Computed values

| Compound | Space group | Functional | Result |
|---|---|---|---|
| tetragonal WRu5Al4 | P4/mmm, no. 123 | BEEF-vdW | unit-cell volume 139.3 Å³; number of formula units Z 1 |
| tetragonal MoNi12Sb3 | P4/mmm, no. 123 | DFT (r2SCAN) | cell volume (Z = 1) 197.9 Å³ |
| tetragonal NaPd2Si2 | I4/mmm, no. 139 | DFT (r2SCAN) | unit cell volume 169.4 Å³; number of formula units Z 2; volume per atom 16.94 Å³ |
| half-Heusler ZrPdGe | F-43m, no. 216 | PET-OMAD-S (machine-learned potential) | unit-cell volume 226.0 Å³; number of formula units Z 4; volume per atom 18.83 Å³ |